Calculated properties

Formula, Symmetry, Case, Method, Result
MoB2S4, "P-3m1, no. 164", (0001) slab, r2SCAN+rVV10, surface ionization energy 5.53 eV
YMg4Ni2, "P42/mnm, no. 136", -, r2SCAN, "electrons per atom (filled shells, Y 4d) 2.4; band centre from the Fermi level (filled shells, Y 4d) -1.84 eV; electrons per atom (filled shells, Ni 3d) 9.1; band centre from the Fermi level (filled shells, Ni 3d) -1.53 eV"
Fe2SnBr6Cl2, "P-3, no. 147", -, r2SCAN+U+rVV10, magnetic moment 0.00 μB per atom
MgTe9, "C2, no. 5", "temperature: 600, bands: hse06, carriers: holes, doping: 19", strained cells' stresses (r2SCAN+rVV10), "longitudinal modulus, as AMSET was given it 46 GPa"
Mn15Si26, I-42d, -, RPBE, spin moment of Mn 0.17 μB
SrYRu2Si2, "P4mm, no. 99", -, r2SCAN, unscreened plasma energy of free electrons 2.67 eV; least unscreened plasma energy over polarisations 2.56 eV; lowest plasmon 1.79 eV; width of clear window above plasmon 0.00 eV; sunlight absorbed by an opaque piece 53 %; daylight through a 10 nm film 35 %
Mg2GeSiO6, Cc, -, r2SCAN, lattice constant a 9.504 Å; lattice constant b 8.885 Å; lattice constant c 5.075 Å; density 3.887 g/cm³; mean distance to the nearest neighbour 1.745 Å; β of the conventional cell 102.0 °
Eu7Cl2F12, "P-6, no. 174", -, HSE06, calculated least direct gap 2.99 eV